Calculated properties

We ran r2SCAN on Os2Al3 (space group No. 139) and found that its cell volume V is 136.7 Å³ and its number of formula units Z is 2.

We ran r2SCAN on CaCo2As2 (space group No. 139) and found that its cell volume V is 162.1 Å³ and its number of atoms in the cell is 10.

When TaN (space group No. 194) is calculated with r2SCAN, the unit cell volume is 42.96 Å³ and the number of formula units Z is 2.

When Li2Fe4S7 (space group No. 1) is calculated with r2SCAN, the cell volume is 266.2 Å³ and the number of atoms in the cell is 13.

We ran r2SCAN on ZrPtZn2 (space group No. 63) and found that its unit cell volume is 264.6 Å³ and its number of atoms in the cell is 16.

When Cd3Hg2SeTe4 (space group No. 119) is calculated with CAM-B3LYP, the unit-cell volume is 684.3 Å³ and the number of formula units Z is 2.

We ran PET-OMAD-S (machine-learned potential) on CaAl2Si2 (space group No. 194) and found that its conventional cell volume (10 atoms) is 206.3 Å³.

When PtS2 (space group No. 164) is calculated with rVV10, the volume of the conventional unit cell (3 atoms) is 57.35 Å³ and the volume per atom is 19.12 Å³.

When Hf4PdPtNi2Si4 (space group No. 6) is calculated with MACE-MPA-0 (machine-learned potential), the cell volume (Z = 1) is 208.0 Å³ and the volume per atom is 17.33 Å³.

We ran r2SCAN on ZnCuSi2O6 (space group No. 146) and found that its volume of the conventional unit cell (hexagonal axes) is 268.1 Å³ and its number of formula units Z is 3.

When ordered Mg0.8Zn0.2O (space group No. 87) is calculated with SevenNet-l3i5 (machine-learned potential), the unit-cell volume (20 atoms) is 195.3 Å³.

We ran r2SCAN on double perovskite Sr2CuWO6 and found that its unit cell volume (20 atoms) is 248.2 Å³.